{"compound": "In2ZnRh4Ni", "space_group": "P4/mmm, #123", "method": "r²SCAN", "Ni 3d partial density of states at the Fermi level per eV per Ni atom": 1.19, "Rh 4d partial density of states at the Fermi level per eV per Rh atom": 0.41, "Zn 3d partial density of states at the Fermi level per eV per Zn atom": 0.007, "In 5s partial density of states at the Fermi level per eV per In atom": 0.023, "In 5p partial density of states at the Fermi level per eV per In atom": 0.10}
{"compound": "Pt3PdNi4", "space_group": "P4mm, #99", "method": "r²SCAN", "Ni 3d partial density of states at the Fermi level per eV per Ni atom": 1.10, "Pd 4d partial density of states at the Fermi level per eV per Pd atom": 0.55, "Pt 5d partial density of states at the Fermi level per eV per Pt atom": 0.56}
{"compound": "GaCo5Sc2Si2", "space_group": "P4/mbm, #127", "method": "r²SCAN", "Sc 3d partial density of states at the Fermi level per eV per Sc atom": 0.37, "Co 3d partial density of states at the Fermi level per eV per Co atom": 0.45, "Ga 4s partial density of states at the Fermi level per eV per Ga atom": 0.029, "Ga 4p partial density of states at the Fermi level per eV per Ga atom": 0.20, "Si 3p partial density of states at the Fermi level per eV per Si atom": 0.16}
{"compound": "ThZn2", "space_group": "P6/mmm", "method": "r²SCAN", "Th 6d partial density of states at the Fermi level per eV per Th atom": 1.77, "Th 5f partial density of states at the Fermi level per eV per Th atom": 0.41, "Zn 3d partial density of states at the Fermi level per eV per Zn atom": 0.022}
{"compound": "In2Rh3Se2", "space_group": "R-3m, #166", "method": "r²SCAN", "Rh 4d partial density of states at the Fermi level per eV per Rh atom": 0.59, "In 5s partial density of states at the Fermi level per eV per In atom": 0.16, "In 5p partial density of states at the Fermi level per eV per In atom": 0.31, "Se 4p partial density of states at the Fermi level per eV per Se atom": 0.23}
{"compound": "Sn2Pt3Sr", "space_group": "P6/mmm, #191", "method": "r²SCAN", "Sr 4d partial density of states at the Fermi level per eV per Sr atom": 0.50, "Pt 5d partial density of states at the Fermi level per eV per Pt atom": 0.68, "Sn 5s partial density of states at the Fermi level per eV per Sn atom": 0.091, "Sn 5p partial density of states at the Fermi level per eV per Sn atom": 0.55}
{"compound": "ZrMgY2O", "space_group": "P4/mmm, #123", "method": "r²SCAN", "Y 4d partial density of states at the Fermi level per eV per Y atom": 0.71, "Zr 4d partial density of states at the Fermi level per eV per Zr atom": 1.18, "O 2p partial density of states at the Fermi level per eV per O atom": 0.049}
{"compound": "Y4Rh3Au", "space_group": "P4/mmm", "method": "r²SCAN", "Y 4d partial density of states at the Fermi level per eV per Y atom": 0.45, "Rh 4d partial density of states at the Fermi level per eV per Rh atom": 0.58, "Au 5d partial density of states at the Fermi level per eV per Au atom": 0.091}
{"compound": "Cu4Pd2Y3", "space_group": "C2/m, #12", "method": "r²SCAN", "Y 4d partial density of states at the Fermi level per eV per Y atom": 0.99, "Pd 4d partial density of states at the Fermi level per eV per Pd atom": 0.14, "Cu 3d partial density of states at the Fermi level per eV per Cu atom": 0.087}
{"compound": "Sn3IrLa2", "space_group": "Cm, #8", "method": "r²SCAN", "La 5d partial density of states at the Fermi level per eV per La atom": 0.91, "La 4f partial density of states at the Fermi level per eV per La atom": 0.11, "Ir 5d partial density of states at the Fermi level per eV per Ir atom": 0.47, "Sn 5s partial density of states at the Fermi level per eV per Sn atom": 0.052, "Sn 5p partial density of states at the Fermi level per eV per Sn atom": 0.44}
{"compound": "Ti4InC2", "space_group": "R-3m", "method": "r²SCAN", "Ti 3d partial density of states at the Fermi level per eV per Ti atom": 0.69, "In 5s partial density of states at the Fermi level per eV per In atom": 0.025, "In 5p partial density of states at the Fermi level per eV per In atom": 0.18, "C 2p partial density of states at the Fermi level per eV per C atom": 0.077}
{"compound": "Pt4MgSr2Sb3", "space_group": "P-4m2, #115", "method": "r²SCAN", "Sr 4d partial density of states at the Fermi level per eV per Sr atom": 0.37, "Pt 5d partial density of states at the Fermi level per eV per Pt atom": 0.31, "Sb 5s partial density of states at the Fermi level per eV per Sb atom": 0.045, "Sb 5p partial density of states at the Fermi level per eV per Sb atom": 0.41}
{"compound": "EuAuSn", "space_group": "Imm2", "method": "r²SCAN", "Eu 5d partial density of states at the Fermi level per eV per Eu atom": 0.33, "Eu 4f partial density of states at the Fermi level per eV per Eu atom": 0.66, "Au 5d partial density of states at the Fermi level per eV per Au atom": 0.065, "Sn 5s partial density of states at the Fermi level per eV per Sn atom": 0.021, "Sn 5p partial density of states at the Fermi level per eV per Sn atom": 0.34}
{"compound": "GaNi9Ti2", "space_group": "P4/mmm, #123", "method": "r²SCAN", "Ti 3d partial density of states at the Fermi level per eV per Ti atom": 0.12, "Ni 3d partial density of states at the Fermi level per eV per Ni atom": 0.52, "Ga 4s partial density of states at the Fermi level per eV per Ga atom": 0.015, "Ga 4p partial density of states at the Fermi level per eV per Ga atom": 0.067}
{"compound": "La2NiPd3Al4", "space_group": "P-4m2", "method": "r²SCAN", "La 5d partial density of states at the Fermi level per eV per La atom": 1.03, "La 4f partial density of states at the Fermi level per eV per La atom": 0.085, "Ni 3d partial density of states at the Fermi level per eV per Ni atom": 0.68, "Pd 4d partial density of states at the Fermi level per eV per Pd atom": 0.20, "Al 3p partial density of states at the Fermi level per eV per Al atom": 0.71}
{"compound": "Ni5Zn2", "space_group": "Cccm", "method": "r²SCAN", "Ni 3d partial density of states at the Fermi level per eV per Ni atom": 1.05, "Zn 3d partial density of states at the Fermi level per eV per Zn atom": 0.016}
{"compound": "Rh3HoC", "space_group": "Pm-3m, #221", "method": "r²SCAN", "Ho 5d partial density of states at the Fermi level per eV per Ho atom": 0.013, "Rh 4d partial density of states at the Fermi level per eV per Rh atom": 0.11, "C 2p partial density of states at the Fermi level per eV per C atom": 0.047}
{"compound": "Ir4MnZr2Si3", "space_group": "P-4m2, #115", "method": "r²SCAN", "Zr 4d partial density of states at the Fermi level per eV per Zr atom": 0.89, "Mn 3d partial density of states at the Fermi level per eV per Mn atom": 0.42, "Ir 5d partial density of states at the Fermi level per eV per Ir atom": 0.26, "Si 3p partial density of states at the Fermi level per eV per Si atom": 0.28}
{"compound": "IrMnSrGe2", "space_group": "I-4m2, #119", "method": "r²SCAN", "Sr 4d partial density of states at the Fermi level per eV per Sr atom": 0.25, "Mn 3d partial density of states at the Fermi level per eV per Mn atom": 0.43, "Ir 5d partial density of states at the Fermi level per eV per Ir atom": 0.46, "Ge 4s partial density of states at the Fermi level per eV per Ge atom": 0.022, "Ge 4p partial density of states at the Fermi level per eV per Ge atom": 0.23}
{"compound": "SrZnGa3", "space_group": "I-4m2", "method": "r²SCAN", "Sr 4d partial density of states at the Fermi level per eV per Sr atom": 0.25, "Zn 3d partial density of states at the Fermi level per eV per Zn atom": 0.011, "Ga 4s partial density of states at the Fermi level per eV per Ga atom": 0.022, "Ga 4p partial density of states at the Fermi level per eV per Ga atom": 0.25}
{"compound": "Ga5Cu12Dy2", "space_group": "R-3m, #166", "method": "r²SCAN", "Dy 5d partial density of states at the Fermi level per eV per Dy atom": 1.22, "Cu 3d partial density of states at the Fermi level per eV per Cu atom": 0.12, "Ga 4s partial density of states at the Fermi level per eV per Ga atom": 0.052, "Ga 4p partial density of states at the Fermi level per eV per Ga atom": 0.30}
{"compound": "CaIr2", "space_group": "P63/mmc", "method": "r²SCAN", "Ca 3d partial density of states at the Fermi level per eV per Ca atom": 0.13, "Ir 5d partial density of states at the Fermi level per eV per Ir atom": 0.88}
{"compound": "Cu2SF", "space_group": "R-3m, #166", "method": "r²SCAN", "Cu 3d partial density of states at the Fermi level per eV per Cu atom": 0.70, "S 3p partial density of states at the Fermi level per eV per S atom": 0.80, "F 2p partial density of states at the Fermi level per eV per F atom": 0.18}
{"compound": "YPt4Ge12", "space_group": "Im-3", "method": "r²SCAN", "Y 4d partial density of states at the Fermi level per eV per Y atom": 0.50, "Pt 5d partial density of states at the Fermi level per eV per Pt atom": 0.15, "Ge 4s partial density of states at the Fermi level per eV per Ge atom": 0.043, "Ge 4p partial density of states at the Fermi level per eV per Ge atom": 0.57}
{"compound": "Zr4YbS8", "space_group": "R-3m, #166", "method": "r²SCAN", "Yb 5d partial density of states at the Fermi level per eV per Yb atom": 0.20, "Yb 4f partial density of states at the Fermi level per eV per Yb atom": 0.82, "Zr 4d partial density of states at the Fermi level per eV per Zr atom": 0.75, "S 3p partial density of states at the Fermi level per eV per S atom": 0.097}
{"compound": "InPdMg", "space_group": "Pnma, #62", "method": "r²SCAN", "Pd 4d partial density of states at the Fermi level per eV per Pd atom": 0.15, "In 5s partial density of states at the Fermi level per eV per In atom": 0.083, "In 5p partial density of states at the Fermi level per eV per In atom": 0.51}
{"compound": "Co6Nb2B", "space_group": "Fm-3m, #225", "method": "r²SCAN", "Nb 4d partial density of states at the Fermi level per eV per Nb atom": 0.14, "Co 3d partial density of states at the Fermi level per eV per Co atom": 0.60, "B 2p partial density of states at the Fermi level per eV per B atom": 0.065}
{"compound": "Y2Pt3ZnGa4", "space_group": "P-4m2", "method": "r²SCAN", "Y 4d partial density of states at the Fermi level per eV per Y atom": 0.86, "Pt 5d partial density of states at the Fermi level per eV per Pt atom": 0.31, "Zn 3d partial density of states at the Fermi level per eV per Zn atom": 0.016, "Ga 4s partial density of states at the Fermi level per eV per Ga atom": 0.039, "Ga 4p partial density of states at the Fermi level per eV per Ga atom": 0.51}
{"compound": "Al3Ni4Mg", "space_group": "R-3m, #166", "method": "r²SCAN", "Ni 3d partial density of states at the Fermi level per eV per Ni atom": 0.54, "Al 3p partial density of states at the Fermi level per eV per Al atom": 0.29}
{"compound": "Ga2PdMg4", "space_group": "Cmmm, #65", "method": "r²SCAN", "Pd 4d partial density of states at the Fermi level per eV per Pd atom": 0.17, "Ga 4s partial density of states at the Fermi level per eV per Ga atom": 0.084, "Ga 4p partial density of states at the Fermi level per eV per Ga atom": 0.44}
{"compound": "Y2FeIrSi2", "space_group": "P-4m2", "method": "r²SCAN", "Y 4d partial density of states at the Fermi level per eV per Y atom": 0.56, "Fe 3d partial density of states at the Fermi level per eV per Fe atom": 0.66, "Ir 5d partial density of states at the Fermi level per eV per Ir atom": 0.18, "Si 3p partial density of states at the Fermi level per eV per Si atom": 0.18}
{"compound": "MnTi4Hf", "space_group": "C2/m, #12", "method": "r²SCAN", "Hf 5d partial density of states at the Fermi level per eV per Hf atom": 0.48, "Ti 3d partial density of states at the Fermi level per eV per Ti atom": 0.73, "Mn 3d partial density of states at the Fermi level per eV per Mn atom": 0.28}